Computed values

Q: What does BEEF-vdW give for trigonal TaNbSi3C5 (space group P3m1)?
A: The calculated electronic band gap is 0.0 eV.

Task: estimate the AM05 result for Ta4W (space group R-3m) (-1.5% uniaxial strain along [11-20]).
Answer: calculated electronic band gap 0.0 eV

Task: estimate the DFT-r2SCAN result for hexagonal LaY2Ga6 (space group P6/mmm).
Answer: calculated electronic band gap 0.0 eV

Q: What does DFT-HSE06 give for orthorhombic TcMn3Po4 (space group Pban)?
A: The calculated electronic band gap is 1.1 eV.

Task: estimate the DFT (LDA) result for SiN2 (space group Pa-3) (+2.4% uniaxial strain along [001]).
Answer: calculated electronic band gap 5.1 eV

Task: estimate the DFT (LDA) result for tetragonal V5RuSi2 (space group P-4m2).
Answer: calculated electronic band gap 0.0 eV

Task: estimate the TM result for TiNi5Cu10 (space group Cmmm).
Answer: calculated electronic band gap 0.0 eV

Q: What does r²SCAN+U give for rhombohedral CoAl3O6 (space group R3)?
A: The calculated electronic band gap is 3.4 eV.